First-principles data

| crystal | symmetry | functional | result |
|---|---|---|---|
| Sr₂Au₄AlGe₃ | P-4m2 | r²SCAN | Al quadrupolar coupling constant CQ (absolute value) 6.27 MHz; position of the highest-frequency peak in the aluminum NQR spectrum 1.88 MHz |
| Ba₂Ag₄InGe₃ | P-4m2 | r²SCAN | In quadrupolar coupling constant CQ (absolute value) 165 MHz; position of the highest-frequency peak in the indium NQR spectrum 27.5 MHz |
| La₅Sb₄S | I4/m | r2SCAN+rVV10 | S quadrupolar coupling constant CQ (absolute value) 1.66 MHz; position of the highest-frequency peak in the sulfur NQR spectrum 0.831 MHz |
| RaSrHfZrO₆ | P2₁/m | r²SCAN | Zr quadrupolar coupling constant CQ (absolute value) 2.15 MHz; position of the highest-frequency peak in the zirconium NQR spectrum 0.641 MHz |
| CuAl | Pnma | r²SCAN | Al quadrupolar coupling constant CQ (absolute value) 5.10 MHz; position of the highest-frequency peak in the aluminum NQR spectrum 1.51 MHz |
| HfVCr | Imma | r²SCAN | V quadrupolar coupling constant CQ (absolute value) 0.897 MHz; position of the highest-frequency peak in the vanadium NQR spectrum 0.179 MHz; zz component of the Cr electric-field-gradient tensor in its principal axis system -0.33 ×10²¹ V/m²; electric field gradient asymmetry η at the chromium nucleus 0.85; Cr quadrupolar coupling constant CQ (absolute value) 1.18 MHz; position of the highest-frequency peak in the chromium NQR spectrum 0.657 MHz |
| Cu(OH)F (copper hydroxyfluoride) | P2₁/c | r2SCAN+U+rVV10 | O quadrupolar coupling constant CQ (absolute value) 4.33 MHz; position of the highest-frequency peak in the oxygen NQR spectrum 1.29 MHz; zz component of the H electric-field-gradient tensor in its principal axis system 3.05 ×10²¹ V/m²; electric field gradient asymmetry η at the hydrogen nucleus 0.01; H quadrupolar coupling constant CQ (absolute value) 0.211 MHz; position of the highest-frequency peak in the hydrogen NQR spectrum 0.159 MHz |
| C2H3MnN9O | P21/c | r2SCAN+rVV10 | O quadrupolar coupling constant CQ (absolute value) 7.26 MHz; position of the highest-frequency peak in the oxygen NQR spectrum 1.98 MHz |